[r2SCAN meta-GGA] Hf3Ir2Ga3 (P-62m): distance to the convex hull = 108 meV/atom, energy of cohesion = 5.97 eV/atom, D(E_F) = 0.34 per eV per atom, unrenormalised electronic heat capacity coefficient = 6.48 mJ/(mol K²), crystallographic density D_x = 13.12 g/cm³, formation energy E_f calculated with spin–orbit coupling (SOC) = -0.736 eV/atom